First-principles data

| Compound | Symmetry | Functional | Result |
|---|---|---|---|
| Gd2Mo3O12 | C2/c | DFT-HSE06 | volume of the unit cell 955.4 Å³; number of atoms in the cell 68 |
| Ba3PbO4 | P4mm | r2SCAN+D3(BJ) | conventional cell volume (8 atoms) 156.3 Å³ |